DFT results

Q: What does r2SCAN give for monoclinic W<sub>2</sub>LuLiO<sub>8</sub> in P2/c?
A: The root-mean-square displacement of Li along one axis at 0 K is 0.096 Å, the root-mean-square displacement of Lu along one axis at 0 K is 0.032 Å, the root-mean-square displacement of W along one axis at 0 K is 0.029 Å and the root-mean-square displacement of O along one axis at 0 K is 0.056 Å.

Q: What does r2SCAN+rVV10 give for S<sub>0.54</sub>Ge<sub>0.46</sub> glass (remark: a learned potential made the glass; this method failed its lab check; its conductivities tend to be low)?
A: The 600 K thermal conductivity by the Allen-Feldman (AF) method is 0.257 W/(m K).

Task: estimate the r2SCAN result for SrBiO2I in Cmcm (at 600 K).
Answer: median group velocity of heat-carrying phonons along the direction of highest thermal conductivity 1.7 km s⁻¹ and median lifetime of the phonons responsible for heat conduction along the easiest heat-flow direction 3.7 ps

Q: What does r2SCAN give for the (100) orthorhombic Er<sub>3</sub>B<sub>5</sub>O<sub>12</sub> surface in Pmna?
A: The surface formation energy is 1.32 J m-2.

Q: What does r2SCAN give for tetragonal IrLa<sub>2</sub>CaSr in P4/mmm (remark: metallic, and in good metals electrons carry most of the heat)?
A: The K/μ is 1.93, the longitudinal sound velocity v<sub>L</sub> is 3.56 km s⁻¹, the shear wave velocity is 1.97 km s⁻¹, the Debye velocity is 2.19 km s⁻¹, the θ<sub>Debye</sub> is 194 K and the minimum phonon thermal conductivity is 0.37 W/(m K).

Task: estimate the HSE06+BSE result for orthorhombic CH<sub>3</sub>SnNO in Pnma.
Answer: E<sub>B</sub> of the lowest-lying direct exciton 2.004 eV, photon energy of the first optically allowed exciton resonance 4.903 eV and refractive index n at 589 nm with electron-hole interaction 1.855

Task: estimate the r2SCAN+U+rVV10 result for Tl2Mn2Cl7 in C2/m.
Answer: VB1–VB2 splitting in the spin channel of the VBM 0.58 eV

Q: What does r2SCAN give for monoclinic Pt<sub>4</sub>Ni<sub>5</sub> in C2/m?
A: The theoretical density is 15.3 g cm⁻³.

Task: estimate the r2SCAN+SOC result for orthorhombic PtRhNiZr in Pmmm.
Answer: orbital contribution to the Pt magnetic moment with spins oriented along the a axis 0.026 Bohr magnetons

Task: estimate the r2SCAN result for trigonal Re<sub>7</sub>Nb<sub>2</sub> in P-3m1.
Answer: theoretical density 17.83 g cm⁻³, mean distance to the closest neighbouring atom 2.674 Å, a 4.430 Å, cell length c 8.160 Å and avg. NN distance at the Nb site (8 neighbors) 2.702 Å

Q: What does r2SCAN give for rhombohedral Zr<sub>3</sub>HfC<sub>3</sub>N in R3m?
A: The formation energy is -1.30 eV per atom.

Q: What does HSE06 give for MgIn2GeN4 in Pmn21?
A: The calculated lowest direct bandgap is 2.22 eV.